Calculations on Cs2AgF6 [I4/mmm] with r2SCAN yield an energy above the convex hull of 0.0 meV per atom, an atomization energy per atom of 3.09 eV atom⁻¹ and a volumetric mass density of 4.37 g cm⁻³.
With r²SCAN+rVV10, we obtain for C10H12Br4CuN2 [C2/c] an energy above the convex hull of 173 meV per atom, an atomization energy per atom of 4.47 eV atom⁻¹ and a volumetric mass density of 2.42 g cm⁻³.
With r²SCAN+rVV10, we obtain for C12H9InO6 [Pmc21] an energy above the convex hull of 156 meV per atom, an atomization energy per atom of 5.30 eV atom⁻¹ and a volumetric mass density of 2.27 g cm⁻³.
With r2SCAN, we obtain for LiAgSc2Se4 [P2/m] an energy above the convex hull of 21 meV per atom, an atomization energy per atom of 4.36 eV atom⁻¹ and a volumetric mass density of 5.03 g cm⁻³.